First-principles data

According to r2SCAN+U+rVV10 and HSE06, VF3·2H2O in P21/c has a largest ωLO among the polar modes of 3494 1/cm.